Q: What does DFT (r2SCAN) give for Zr<sub>3</sub>MoN<sub>6</sub> (No. 4)?
A: The volume is 12.6 Å³ per atom.

Task: estimate the DFT (r2SCAN) result for SrCu<sub>2</sub>Al<sub>9</sub> (No. 141).
Answer: volume 17.1 Å³ per atom